Calculated properties

We ran PBE on Re3Pt (space group P63/mmc) and found that its magnetization M is 0.00 Bohr magnetons per atom. We ran r2SCAN on RhGeTe (space group P21/c) and found that its magnetization M is 0.00 Bohr magnetons per atom. When tetragonal Li1 Pt2 Zn1 (space group P4/mmm, No. 123) is calculated with r2SCAN, the magnetization M is 0.00 Bohr magnetons per atom. We ran vdW-DF-cx on monoclinic B1 Cl1 O3 Si1 (space group Pc, No. 7) and found that its magnetization M is 0.00 Bohr magnetons per atom. When tetragonal Ca2 Fe1 O4 (space group I4/mmm, No. 139) is calculated with r2SCAN+U, the magnetization M is 0.57 Bohr magnetons per atom. When cubic Na1 Pb1 Y1 (space group F-43m, No. 216) is calculated with r2SCAN, the magnetization M is 0.00 Bohr magnetons per atom. We ran r2SCAN on tetragonal P1 Si1 Ta4 (space group P4/mcc, No. 124) and found that its magnetization M is 0.00 Bohr magnetons per atom. When cubic Ag1 Li1 Te1 (space group F-43m, No. 216) is calculated with HSE06, the magnetization M is 0.00 Bohr magnetons per atom. We ran r2SCAN+rVV10 on orthorhombic Br2 Hf1 O1 (space group Immm, No. 71) and found that its magnetization M is 0.00 Bohr magnetons per atom. When tetragonal Mn1 O6 Ta2 (space group P42/mnm, No. 136) is calculated with PBE+U, the magnetization M is 0.00 Bohr magnetons per atom. We ran r2SCAN+U on Tl3Cr(O2)4 (space group I-42m) and found that its magnetization M is 0.00 Bohr magnetons per atom. When tetragonal Al2 Ir4 Mn1 Ti1 (space group P4/mmm, No. 123) is calculated with r2SCAN+rVV10, the magnetization M is 0.62 Bohr magnetons per atom. When cubic Os1 Re1 Ta2 (space group Fm-3m, No. 225) is calculated with PBEsol, the magnetization M is 0.00 Bohr magnetons per atom. We ran r2SCAN on orthorhombic Gd2 Pd1 (space group Pnma, No. 62) and found that its magnetization M is 5.16 Bohr magnetons per atom. We ran r2SCAN on tetragonal Au2 Pd1 Zn1 (space group P4/mmm, No. 123) and found that its magnetization M is 0.00 Bohr magnetons per atom. When monoclinic Ba2 Cl1 P7 (space group P21/m, No. 11) is calculated with r2SCAN+rVV10, the magnetization M is 0.00 Bohr magnetons per atom.